Simulation summary

CaPd4Ga8 in I4/mmm was studied in r2SCAN, where its shear modulus equals 47.2 GPa, its Young's modulus equals 124 GPa, its Poisson ratio equals 0.31, its density equals 8.01 g/cm³, its hydrostatic bulk modulus equals 110 GPa and its universal anisotropy index equals 0.10.
Within r2SCAN+rVV10, Ag2InGaTe2Se2 in C2 is found to have a shear modulus of 14 GPa and a Young's modulus of 39 GPa.